Simulation summary

According to r²SCAN, a configurationally random alloy of Sr0.25Ba0.75MoO4 (I4_1/a, No. 88) has a mixing energy of 4.8 meV/atom, an interaction parameter of 0.154 eV per shared site, a density of 4.86 g/cm³ and a volume above Vegard's law of 0.0 %. According to r²SCAN, a random alloy of YGe0.233Ga0.767 (Cmcm) has a mixing energy of -19.8 meV/atom, an interaction parameter of -0.221 eV per shared site, a net spin moment of 0.16 μB/atom, a density of 5.61 g/cm³ and a volume above Vegard's law of -0.2 %. At the r²SCAN level, a random alloy of Lu1.3Sc0.7Si2O7 (C2/m) shows a mixing energy of 3.2 meV/atom, an interaction parameter of 0.078 eV per shared site, a density of 5.30 g/cm³ and a volume above Vegard's law of -0.1 %. At the r2SCAN+rVV10 level, a configurationally random alloy of SnTe0.519Se1.481 (P-3m1, No. 164) shows a mixing energy of 13.6 meV/atom, an interaction parameter of 0.106 eV per shared site, a density of 5.93 g/cm³ and a volume above Vegard's law of 1.3 %.